Q: What does DFT-HSE06 give for cubic potassium sodium phosphide KNa$_2$P [#225]?
A: The conduction-band effective mass is 0.15 m_0.